DFT results

Within PET-MAD-S 1.6 (machine-learned potential), epsilon-dititanium nitride is found to have a unit cell volume of 73.75 Å³, a number of formula units Z of 2 and a volume per atom of 12.29 Å³.
Within r2SCAN meta-GGA, monoclinic CuYCaO$_{3}$ (space group P2$_{1}$/m, #11) is found to have a unit cell volume (12 atoms) of 178.8 Å³.
triclinic Li$_{2}$Cs$_{2}$SiO$_{4}$ (space group P$\bar{1}$, #2) was studied in r2SCAN meta-GGA, where its volume of the conventional unit cell (Z = 2) equals 287.3 Å³.
Within r2SCAN meta-GGA, rhombohedral gadolinium aluminate (space group R$\bar{3}$c, #167) is found to have a unit cell volume (hexagonal axes) of 308.7 Å³ and a number of atoms in the cell of 30.
orthorhombic Ru$_{3}$AgNiRh (space group Amm2, #38) was studied in MACE-MPA-0 (machine-learned potential), where its unit cell volume equals 172.4 Å³, its number of formula units Z equals 2 and its volume per atom equals 14.37 Å³.
hexagonal CuLa$_{3}$GeSe$_{7}$ (space group P6$_{3}$, #173) was studied in vdW-DF3-opt1, where its unit-cell volume (24 atoms) equals 602.0 Å³.
Within BEEF-vdW, tetragonal Cu$_{4}$O$_{3}$ (space group I4$_{1}$/amd, #141) (remark: doubtful) is found to have a unit cell volume of 356.9 Å³ and a number of formula units Z of 4.
Within r2SCAN meta-GGA, orthorhombic Be$_{2}$Cd$_{2}$S$_{3}$Se (space group Amm2, #38) is found to have a unit cell volume of 321.4 Å³, a number of formula units Z of 2 and a volume per atom of 20.09 Å³.
tetragonal Al$_{4}$RhLaSi$_{2}$ (space group P4/mmm, #123) was studied in r2SCAN meta-GGA, where its unit cell volume (Z = 1) equals 144.9 Å³ and its volume per atom equals 18.11 Å³.
rhombohedral SnIn$_{2}$CdO$_{6}$ (space group R$\bar{3}$, #148) was studied in DFT-LDA, where its cell volume (hexagonal axes, Z = 3) equals 387.0 Å³.
RaAuSF (space group P4/nmm) was studied in PET-MAD-S 1.6 (machine-learned potential), where its cell volume (8 atoms) equals 184.4 Å³ and its volume per atom equals 23.05 Å³.
cubic CdMgYLu (space group F$\bar{4}$3m, #216) was studied in r2SCAN meta-GGA, where its unit cell volume (Z = 4) equals 412.0 Å³.